Within r2SCAN meta-GGA, rhombohedral Pd3Te2 [R32] is found to have a unit-cell volume (hexagonal axes) of 323.1 Å³ and a number of atoms in the cell of 15.

cubic Zn3Ge [Pm-3m] was studied in rev-vdW-DF2, where its unit-cell volume equals 66.36 Å³, its number of atoms in the cell equals 4 and its volume per atom equals 16.59 Å³.

Within r2SCAN meta-GGA, tetragonal PtBi2O4 [P4/ncc] is found to have a unit-cell volume (Z = 4) of 451.9 Å³.

Within r2SCAN meta-GGA, tetragonal WAg2Se4 [I-42m] is found to have a unit-cell volume of 395.8 Å³ and a number of formula units Z of 2.

MgMn4SeTe4 [R3m] was studied in GGA-PBEsol, where its unit-cell volume (hexagonal axes) equals 889.1 Å³ and its number of formula units Z equals 3.

BaMg3La2 [P4/mmm] was studied in PET-OMAD-S (machine-learned potential), where its unit-cell volume equals 196.4 Å³, its number of atoms in the cell equals 6 and its volume per atom equals 32.74 Å³.

Within MACE-MPA-0 (machine-learned potential), orthorhombic WSiC2 [Pmn2_1] is found to have a unit-cell volume of 91.91 Å³ and a number of formula units Z of 2.

Within HSE12, tetragonal Al4Rh3Ru [P4/mmm] is found to have a unit-cell volume of 104.1 Å³ and a number of formula units Z of 1.